Simulation summary

Crystal & Method & Remark & Result \\
\hline
a-Ge13Sb7Se80 & r2SCAN+rVV10 & a learned potential made the glass; this method failed its lab check; its conductivities tend to be low & Allen-Feldman thermal conductivity (100 K) 0.122 W/(m K); Allen-Feldman thermal conductivity (150 K) 0.128 W/(m K); Allen-Feldman thermal conductivity (200 K) 0.130 W/(m K); Allen-Feldman thermal conductivity (250 K) 0.131 W/(m K); Allen-Feldman thermal conductivity (400 K) 0.132 W/(m K); Allen-Feldman thermal conductivity (500 K) 0.133 W/(m K) \\
amorphous 56ZnO-30SiO2-14SnO2 (mol%) & r2SCAN+rVV10 & a learned potential made the glass; this method failed its lab check; its conductivities tend to be low & Allen-Feldman thermal conductivity (600 K) 0.782 W/(m K) \\
a-Sb24S28Te26Se22 & r2SCAN+rVV10 & a learned potential made the glass; this method failed its lab check; its conductivities tend to be low & Allen-Feldman thermal conductivity (100 K) 0.142 W/(m K); Allen-Feldman thermal conductivity (150 K) 0.150 W/(m K); Allen-Feldman thermal conductivity (200 K) 0.154 W/(m K); Allen-Feldman thermal conductivity (250 K) 0.155 W/(m K); Allen-Feldman thermal conductivity (400 K) 0.158 W/(m K); Allen-Feldman thermal conductivity (500 K) 0.158 W/(m K) \\
amorphous 44.9Ta2O5-21.7BaO-18.8ZrO2-14.5GeO2 (mol%) & r2SCAN+rVV10 & a learned potential made the glass; this method failed its lab check; its conductivities tend to be low & Allen-Feldman thermal conductivity (100 K) 0.333 W/(m K); Allen-Feldman thermal conductivity (150 K) 0.443 W/(m K); Allen-Feldman thermal conductivity (200 K) 0.523 W/(m K); Allen-Feldman thermal conductivity (250 K) 0.583 W/(m K); Allen-Feldman thermal conductivity (400 K) 0.684 W/(m K); Allen-Feldman thermal conductivity (500 K) 0.718 W/(m K) \\
a-P10Te64Se26 & r2SCAN+rVV10 & a learned potential made the glass; this method failed its lab check; its conductivities tend to be low & Allen-Feldman thermal conductivity (100 K) 0.128 W/(m K); Allen-Feldman thermal conductivity (150 K) 0.132 W/(m K); Allen-Feldman thermal conductivity (200 K) 0.134 W/(m K); Allen-Feldman thermal conductivity (250 K) 0.135 W/(m K); Allen-Feldman thermal conductivity (400 K) 0.136 W/(m K); Allen-Feldman thermal conductivity (500 K) 0.136 W/(m K) \\
a-As31Si11Se31S27 & r2SCAN+rVV10 & a learned potential made the glass; this method failed its lab check; its conductivities tend to be low & Allen-Feldman thermal conductivity (100 K) 0.127 W/(m K); Allen-Feldman thermal conductivity (150 K) 0.136 W/(m K); Allen-Feldman thermal conductivity (200 K) 0.140 W/(m K); Allen-Feldman thermal conductivity (250 K) 0.143 W/(m K); Allen-Feldman thermal conductivity (400 K) 0.146 W/(m K); Allen-Feldman thermal conductivity (500 K) 0.146 W/(m K) \\
a-AlO0.766N0.49 & r2SCAN+rVV10 & a learned potential made the glass; this method failed its lab check; its conductivities tend to be low & Allen-Feldman thermal conductivity (600 K) 1.89 W/(m K) \\